Calculated properties

We ran PET-OMAD-S (machine-learned potential) on CdZn7S7Se (space group No. 156) and found that its elastic constant C44 is 25.92 GPa, its Poisson's ratio (Hill average) is 0.314, its longitudinal speed of sound in a polycrystal is 4.985 km/s, its transverse speed of sound in a polycrystal is 2.598 km/s and its elastic Debye temperature is 317.8 K.
When Pd5Ga2Sn (space group No. 140) is calculated with DFT (r2SCAN), the unscreened plasma energy of free electrons is 4.82 eV, the least unscreened plasma energy over polarisations is 4.35 eV, the sunlight absorbed by an opaque piece is 40 %, the daylight through a 10 nm film is 23 %, the width of hyperbolic range is 0.00 eV and the mean interband ε2 from 800 to 2500 nm is 29.
We ran r2SCAN+U on a neutral V vacancy in SrV2O(PO4)2 (space group Pnma) (V-rich) and found that its formation energy is 4.50 eV.
We ran DFT (r2SCAN) on Ca3Ge2N2 (space group P21/m) and found that its theoretical band gap is 0.00 eV.
We ran revPBE on Cs2CdSn3Se8 (space group P212121) (remark: it relaxed far from the starting structure) and found that its formation energy is -0.67 eV/atom.
We ran DFT (r2SCAN) on W interstitial migration in TiO2 (titania) (space group No. 136) (rutile, q = +6) and found that its migration barrier (within the (0 0 1) plane) is 1.41 eV and its upper bound on the migration barrier (in all three dimensions) is 1.94 eV.
When TiTa2C2 (space group No. 71) (same cell size and shape as HfTa2C2) is calculated with DFT (r2SCAN), the lowest optical phonon at the zone centre (negative if imaginary) is 134.1 cm⁻¹.
When Mg3ZnO4 (space group No. 166) is calculated with DFT (r2SCAN), the isochoric specific heat at 298 K is 0.753 J/(g K).
We ran rVV10 on CaReBr5Cl (space group No. 1) (same cell size and shape as CaMnBr5Cl) and found that its lowest optical phonon at the zone centre (negative if imaginary) is 26.91 cm⁻¹.
When CaAl4Se7 (space group No. 31) is calculated with hybrid DFT (HSE06), the theoretical least direct gap is 3.56 eV and the theoretical band gap with spin-orbit coupling is 3.52 eV.
We ran DFT (r2SCAN) on La12Fe2In3 (space group I4/mmm) and found that its largest spin moment within a sphere is 2.62 μB.
We ran rVV10 on ScSeF (space group No. 12) (+0.75% isotropic strain within the (001) plane) (remark: without LO-TO splitting) and found that its highest zone-center phonon is 373 cm-1.
We ran DFT (r2SCAN) on BaAu4In2 (space group I4/mcm) and found that its states at Fermi level with spin-orbit coupling is 0.43 per eV per atom.
We ran vdW-DF3-opt2 on LuS2 (space group No. 62) and found that its magnetic moment is 0.00 μB/atom.
We ran r2SCAN with HSE06 band edges on a Va_{O} center in La2O2Te (lanthanum oxytelluride) (space group No. 139) (remark: further charges may be stable) and found that its unpaired electrons (charge +2) is 0.00, its unpaired electrons (charge +1) is 1 and its unpaired electrons (charge 0) is 0.00.
When R3m BaTiO3(11-20) on P-3m1 Cs2PtC2(10-10) is calculated with r2SCAN+rVV10 with HSE06 band edges, the valence offset (film less substrate) is -3.51 eV and the conduction offset (film less substrate) is -1.36 eV.
We ran r2SCAN + SOC on holes in InBr3 (space group C2/m) and found that its Seebeck coefficient at 600 K (doping 1e+18 per cm³) is 789 μV/K, its Seebeck coefficient at 600 K (doping 1e+19 per cm³) is 591 μV/K, its Seebeck coefficient at 600 K (doping 1e+20 per cm³) is 393 μV/K and its Seebeck coefficient at 600 K (doping 1e+21 per cm³) is 198 μV/K.
When BiInSnGeTe6 (space group No. 146) (temperature: 900, bands: hse06, carriers: electrons, doping: 19) is calculated with r2SCAN's bands fitted to HSE06's (with spin-orbit coupling), the band gap of the bands used, in HSE06 with spin-orbit coupling is 0.95 eV.
When the face-centered cubic Au(100)/cubic PbSe(100) interface, fit 2 is calculated with r2SCAN+rVV10 with HSE06 band edges (remark: this method failed a lab check: a barrier's change between two metals on one substrate), the hole barrier is 0.247 eV.
When n-type carriers in NaMgF3 (sodium magnesium fluoride) (space group No. 63) is calculated with r2SCAN + SOC, the highest power factor over relaxation time (300 K) is 3.1 ×10¹⁰ W/(m K² s), the highest power factor over relaxation time (600 K) is 8.7 ×10¹⁰ W/(m K² s) and the highest power factor over relaxation time (900 K) is 16 ×10¹⁰ W/(m K² s).
When MgNiSc3N4 (space group No. 63) is calculated with DFT (r2SCAN), the formation energy is -1.55 eV/atom.
When ScZr2Sn2 (space group No. 127) is calculated with DFT (r2SCAN), the interband ε2 (3 eV) is 12 and the interband ε2 (5 eV) is 9.3.
We ran DFT (r2SCAN) on the Ti4CrSi3(100) surface (space group No. 140) (top layer Ti, then Si) and found that its work function is 4.12 eV.
When KNp(SO4)2 (space group No. 2) is calculated with r2SCAN+U, the other spins edge below the valence band top is 2.23 eV and the other spins edge above the conduction band bottom is 0.83 eV.